First-principles data

Sr-Cu-In compound Sr2Cu2In in No. 71 by DFT-r2SCAN => shear modulus G 19.9 GPa, Young's modulus 51.5 GPa, Poisson's ratio (μ) 0.30, density 5.43 g/cm3, bulk modulus (K) 41.0 GPa, universal elastic anisotropy index 0.62
A15 W (110) deposited on tetragonal AlInAs2 (100) [zincblende (110)] by r²SCAN+rVV10 => shortest distance across the interface 2.56 Å, interfacial dipole energy -0.41 eV
Ba-Mn-Sn compound BaMn2Sn2 in No. 139 by DFT-r2SCAN => heat of formation -0.45 eV atom⁻¹
SrLaInO4 in Pca21, In on La's site, in the growth that favours it most by r²SCAN with HSE06 band edges => formation energy in the 0 charge state with the Fermi level at the valence band maximum 0.93 eV, formation energy in the -1 charge state with the Fermi level at the valence band maximum 4.73 eV, formation energy in the -2 charge state with the Fermi level at the valence band maximum 7.58 eV
Bi in place of Si at the interface of C49-TiSi2(131) on Si(111), 0.65×10¹⁴ per cm² by DFT-r2SCAN (remark: the reference site may not be converged; an idealized interface; this method failed its lab check) => impurity energy at the interface relative to the Si interior -1.09 eV, segregation energy E_seg referenced to C49-TiSi2 bulk (negative = favors interface) -2.37 eV
a-Ta0.84Al0.1Nb0.06Ox by r²SCAN with HSE06's shift (remark: a learned potential made the glass) => theoretical Tauc optical gap 4.627 eV, refractive index n at λ = 633 nm 2.085
Y3Pt12Ga in P4/mmm by DFT-r2SCAN => Y 4d partial density of states at the Fermi level per eV per Y atom 0.19, Pt 5d partial density of states at the Fermi level per eV per Pt atom 0.75, Ga 4s partial density of states at the Fermi level per eV per Ga atom 0.015, Ga 4p partial density of states at the Fermi level per eV per Ga atom 0.13
LiNbO3-type zinc metatitanate by r²SCAN, an upper bound => ferroelectric double-well depth 32.0 meV per atom, polarization switching barrier 32.0 meV per atom
magnesium hafnium zirconium nitride MgHf3Zr2N6 in No. 12 by DFT-r2SCAN => daylight transmission at 10 nm thickness 58 %, width of the hyperbolic frequency range 0.00 eV, interband ε_2 averaged over 800–2500 nm 32
CsBe2MoF8 in R-3 by r²SCAN+U => energy above hull (E_hull) 3 meV per atom, density 3.59 g/cm3
cerium praseodymium neodymium nitride Ce3PrNd2N6 in No. 12 by DFT-r2SCAN => volume per atom 16.7 Å³/atom
TmRuGe in Pnma by DFT-r2SCAN => a-axis resistivity at 300 K 140 uOhm cm, b-axis resistivity at 300 K 45 uOhm cm, c-axis resistivity at 300 K 70 uOhm cm